First-principles data

Calculations on Zr6Ge2Si9P (Cmcm) with r2SCAN yield a unit-cell volume (Z = 4) of 1231 Å³. Calculations on matlockite-type strontium fluoride chloride (P4/nmm) with PBE0 yield a unit-cell volume of 119.8 Å³ and a number of formula units Z of 2. Calculations on MgTi2Pd2 (I4/mmm) with r2SCAN yield a unit-cell volume (Z = 2) of 158.3 Å³. With PBE, we obtain for LaAlSe3 (I-4m2) a unit-cell volume (10 atoms) of 301.9 Å³. Calculations on HfZrSe2Te2 (Pm) with PBE+D3(BJ) yield a unit-cell volume of 158.4 Å³ and a number of formula units Z of 1. With SevenNet-0 (machine-learned potential), we obtain for V4AgAuS8 (Cm) a unit-cell volume (28 atoms) of 542.5 Å³. Calculations on CaAgBi (P6_3/mmc) with PBEsol yield a unit-cell volume of 157.0 Å³, a number of atoms in the cell of 6 and a volume per atom of 26.17 Å³. With GFN1-xTB (tight binding), we obtain for SiGe3C4 (P-43m) a unit-cell volume of 96.54 Å³, a number of formula units Z of 1 and a volume per atom of 12.07 Å³. With HSE06, we obtain for Ga2SiO5 (Pnnm) a unit-cell volume (Z = 4) of 373.4 Å³. With MACE-MPA-0 (machine-learned potential), we obtain for vanadium(II) oxide (I-4m2) (remark: doubtful: it relaxed to a cell whose proportions differ from the given one's by over 8%) a unit-cell volume (4 atoms) of 49.72 Å³. With r2SCAN, we obtain for Be2HgZnS4 (Cm) a unit-cell volume of 293.1 Å³, a number of formula units Z of 2 and a volume per atom of 18.32 Å³. Calculations on CoThCl6 (C2/c) with r²SCAN+U+rVV10 yield a unit-cell volume (Z = 20) of 3978 Å³. Calculations on VReP2 (P-3m1) with r2SCAN yield a unit-cell volume (Z = 1) of 54.05 Å³. With SevenNet-0 (machine-learned potential), we obtain for UAu2 (Cmcm) (remark: doubtful: it relaxed to a cell whose proportions differ from the given one's by over 8%) a unit-cell volume of 266.7 Å³, a number of atoms in the cell of 12 and a volume per atom of 22.22 Å³. Calculations on YH2Se2Br (P2_1/m) with rev-vdW-DF2 yield a unit-cell volume (Z = 2) of 254.9 Å³. With r²SCAN+rVV10, we obtain for Al2Se3 (Pnma) a unit-cell volume of 464.6 Å³ and a number of formula units Z of 4.